First-principles data

KTP-type RbSnO(AsO$_4$) was studied in DFT (r2SCAN), where its formation enthalpy equals -1.8 eV/atom.

BaGa$_5$ (P6/mmm, hexagonal) was studied in DFT (r2SCAN), where its formation enthalpy equals -0.3 eV/atom.

inverse spinel NiFe$_2$O$_4$ (Imma, orthorhombic) was studied in hybrid DFT (HSE06) (remark: in the model cell's axes, which needn't be the real crystal's), where its single-crystal elastic constant C11 equals 326 GPa, its single-crystal elastic constant C12 equals 127 GPa, its single-crystal elastic constant C13 equals 152 GPa, its single-crystal elastic constant C33 equals 278 GPa, its single-crystal elastic constant C44 equals 89.0 GPa and its single-crystal elastic constant C66 equals 63.5 GPa.

La$_2$Au$_3$ZnSn$_4$ (P$\bar{4}$m2, tetragonal) was studied in DFT (r2SCAN), where its imaginary part of the interband dielectric function at 0.5 eV equals 33, its imaginary part of the interband dielectric function at 0.75 eV equals 31, its imaginary part of the interband dielectric function at 1 eV equals 31, its imaginary part of the interband dielectric function at 1.25 eV equals 29, its imaginary part of the interband dielectric function at 1.5 eV equals 24 and its imaginary part of the interband dielectric function at 2 eV equals 25.

Sr$_2$AlZrO$_6$ (Fm$\bar{3}$m, cubic) was studied in hybrid DFT (HSE06), where its calculated band gap in one spin channel equals 6.34 eV.

Within DFT (r2SCAN), Au6Ga2Al (C2/m) is found to have an interband ε$_2$ averaged over 800–2500 nm of 50.

Within DFT (r2SCAN), LiHoW$_2$O$_8$ (P2/c, monoclinic) (300 K) is found to have a cubic anharmonic force as a percentage of the harmonic force at classical thermal displacements of 14, a four-phonon percentage of the total scattering rate of heat-carrying phonons of 14 and a coherence contribution to lattice thermal conductivity in percent of 31.

Within r2SCAN+U, ScTi2VO6 (P1) is found to have a specific isochoric heat capacity c$_v$ at T = 298 K of 0.659 J/(g K).

Tl$_2$CdGeBr$_6$ (R3, rhombohedral) was studied in r2SCAN+rVV10, where its average Tl Bader charge equals 0.73 e, its average Cd Bader charge equals 1.08 e, its average Ge Bader charge equals 1.04 e and its average Br Bader charge equals -0.60 e.

Within DFT (r2SCAN), YPtCuSi$_2$ (P4/nmm, tetragonal) is found to have an average Y Bader charge of 1.78 e, an average Pt Bader charge of -2.40 e, an average Cu Bader charge of -0.38 e and an average Si Bader charge of 0.50 e.

Within r2SCAN + SOC, holes in cubic Rb$_2$SnI$_6$ (remark: The undoped crystal's own electrons and holes change the coefficient by 10 μV/K or more up to 10¹⁹ per cm³ at 300 K, up to 10²⁰ at 600 K and up to 10²⁰ at 900 K, and the second set's often at heavier doping and lower temperature too. Those values, of which some even have their sign reversed, hang on the gap, and on giving electrons and holes the same relaxation time. r2SCAN usually makes a gap too narrow. HSE06 gives these bands a gap of 0.56 eV) is found to have a peak τ-scaled power factor σS²/τ at 300 K of 8.7 ×10¹⁰ W/(m K² s), a peak τ-scaled power factor σS²/τ at 600 K of 24 ×10¹⁰ W/(m K² s) and a peak τ-scaled power factor σS²/τ at 900 K of 32 ×10¹⁰ W/(m K² s).

Within DFT (PBEsol), a neutral aluminum-on-gallium antisite defect (site 3 of 3) in Ga$_3$AlNAs$_3$ (Pm, monoclinic) (32-atom host supercell) is found to have a calculated E$_{LUMO}$ − E$_{HOMO}$ of 0.000 eV.

A neutral niobium-on-vanadium antisite defect in NbVP (P31m, trigonal) (27-atom host supercell) was studied in TM, where its N(E) within ~0.4 eV of E$_F$ equals 0.616 states/eV per atom.

Ba$_2$PCl (R$\bar{3}$m, rhombohedral) was studied in r2SCAN+rVV10 shifted to the HSE06 gap, where its calculated absorption onset relative to the band gap equals 0.01 eV, its photon energy hν at the 10 per micron onset of direct absorption equals 2.52 eV, its direct optical absorption coefficient α at λ = 589 nm equals 6.7 per μm and its ideal solar cell efficiency for a 0.5 μm thick absorber with direct absorption only equals 25.8 %.

Within DFT (r2SCAN), Yb$_4$Rh$_7$Sb$_6$ (Im$\bar{3}$m, cubic) is found to have a plasma energy of 1.94 eV, a v$_F$,rms of 1.30 ×10⁵ m/s, an interconnect figure of merit ρλ of 24.2 ×10⁻¹⁶ Ω m² and a degree of spin polarization of the current of 19 %.

InP$_2$S$_6$ (R3, rhombohedral) (300 K) was studied in r2SCAN+rVV10, where its median phonon MFP for thermal transport equals 41 nm, its v$_{median}$ of heat-carrying phonons equals 2.3 km s⁻¹ and its median lifetime of heat-carrying phonons equals 16 ps.

Hf$_4$PdCu (P4/mmm, tetragonal) was studied in DFT (r2SCAN), where its compression modulus equals 135 GPa.

Hf$_2$Co$_2$Pt$_2$ZnAl (P$\bar{4}$m2, tetragonal) was studied in DFT (r2SCAN), where its maximum local spin magnetic moment μ$_{spin}$ within a sphere equals 1.65 μB and its ΔE (lowest non-altermagnetic order minus lowest altermagnetic order) equals -1.1 meV per magnetic atom.

Within r2SCAN+rVV10, single-layer WS$_2$ on an As(0001) electrode is found to have an unrelaxed work of separation W$_{sep}$ of 0.264 J m-2, a monolayer–substrate separation of 3.403 Å, a WF of the contact of 4.535 eV and a shift of the vacuum level caused by the 2D overlayer of -0.086 eV.

CaCuGa$_5$ (P4/mmm, tetragonal) was studied in DFT (r2SCAN), where its plasma energy equals 6.75 eV, its v$_F$,rms equals 9.52 ×10⁵ m/s, its interconnect figure of merit ρλ equals 11.0 ×10⁻¹⁶ Ω m², its minimum plasma frequency equals 5.63 eV, its ω$_p$,max equals 7.24 eV and its product of bulk resistivity and mean free path (ρ$_{0λ}$) along the optimal axis equals 9.77 ×10⁻¹⁶ Ω m².

C$_7$H$_7$NO$_3$S (P$\bar{1}$, triclinic) (P = 2 GPa) was studied in SCAN0, where its calculated electronic band gap equals 3.7 eV.

GaP(110) covered by cubic La$_2$O$_3$(110) was studied in r2SCAN+rVV10, where its ideal work of separation (W$_{sep}$) equals 1.41 J m-2, its shortest nearest-neighbour distance across the interface equals 1.91 Å and its potential step due to the interface dipole equals -3.30 eV.

Within DFT (r2SCAN), the (210) surface plane of GeAs (Pbam, orthorhombic) is found to have a surface energy per unit area of 0.6 J m-2.

Pt$_2$Cu$_3$Al$_5$ (P4/mmm, tetragonal) was studied in r2SCAN-L, where its N(E) within ~0.2 eV of E$_F$ equals 0.267 states/eV per atom.

LiNiF$_4$ (C2/m, monoclinic) was studied in hybrid DFT (HSE06), where its max. abs. magnetic moment per Ni atom (within atomic spheres) equals 0.88 μB.

TiTa4W3 (Pmmm) was studied in DFT (r2SCAN), where its plasma energy equals 5.73 eV, its v$_F$,rms equals 5.01 ×10⁵ m/s, its interconnect figure of merit ρλ equals 8.09 ×10⁻¹⁶ Ω m², its minimum plasma frequency equals 4.47 eV, its ω$_p$,max equals 7.08 eV and its product of bulk resistivity and mean free path (ρ$_{0λ}$) along the optimal axis equals 5.26 ×10⁻¹⁶ Ω m².

BaGa2 (Fd-3m) was studied in LAK, where its mean atomic volume equals 27 Å3/atom.

Within DFT (r2SCAN), VS (P6$_3$/mmc, hexagonal) (remark: With all its spins parallel, the crystal lies 622 meV per spin above this order in r2SCAN, which is far more than in the model. So its spins don't follow the model, and none of these values can be relied on) is found to have an asymptotic Curie temperature of -851 K.

Within hybrid DFT (HSE06), Y$_2$V$_2$O$_7$ (P$\bar{1}$, triclinic) is found to have a calculated minimum direct band gap of 1.69 eV.

Within r2SCAN+U, Na3Eu3AlP4 (P63mc) is found to have an average europium spin moment with its induced spin polarisation included of 6.98 μB.

Within r2SCAN+U+rVV10, FeH$_{10}$C$_8$O$_{12}$ (P$\bar{1}$, triclinic) (remark: has imaginary modes) is found to have a lowest phonon frequency ω$_{min}$ (imaginary shown as negative) of -719 cm^-1, a phonon cut-off frequency ν$_{max}$ of 3499 cm^-1 and an ω$_{LO}$,max at Γ of 3499 cm^-1.

Within hybrid DFT (HSE06), Sn7GeO16 (Immm) is found to have a formation enthalpy of -1.7 eV/atom.